Calculated properties

Crystal	Space group	Functional	Remark	Result
PuCeH2Cl4	P-6m2	r²SCAN+rVV10	-	E above hull 22 meV atom⁻¹; cohesive energy per atom 4.23 eV per atom; mass per unit volume 5.13 g/cm³; formation enthalpy with spin-orbit coupling -1.969 eV per atom
Ag2PbFeF8 (silver lead iron fluoride)	P2/m	r²SCAN+U	-	E above hull 52 meV atom⁻¹; mass per unit volume 5.97 g/cm³; formation enthalpy with spin-orbit coupling -1.988 eV per atom
ScSbSe3	P2_1/m	r²SCAN+rVV10	-	E above hull 27 meV atom⁻¹; cohesive energy per atom 4.13 eV per atom; mass per unit volume 5.10 g/cm³; formation enthalpy with spin-orbit coupling -1.101 eV per atom
ordered Rb0.2K0.8H	C2/m	r2SCAN	-	E above hull 3 meV atom⁻¹; cohesive energy per atom 1.86 eV per atom; mass per unit volume 1.74 g/cm³
NaBaUO4 (sodium barium uranium oxide)	I4mm	r²SCAN+U	-	E above hull 77 meV atom⁻¹; mass per unit volume 6.20 g/cm³
Na3ScU2Te6	C2/m	r²SCAN+rVV10	-	E above hull 10 meV atom⁻¹; cohesive energy per atom 4.12 eV per atom; mass per unit volume 5.96 g/cm³; formation enthalpy with spin-orbit coupling -1.206 eV per atom
TlErF4 (thallium erbium fluoride)	Cmcm	r2SCAN	4f levels left out	E above hull 84 meV atom⁻¹; mass per unit volume 6.31 g/cm³; formation enthalpy with spin-orbit coupling -3.557 eV per atom
Sr4CoTaO8 (strontium cobalt tantalum oxide)	Cmmm	r²SCAN+U	-	E above hull 0.0 meV atom⁻¹; mass per unit volume 6.34 g/cm³; formation enthalpy with spin-orbit coupling -2.949 eV per atom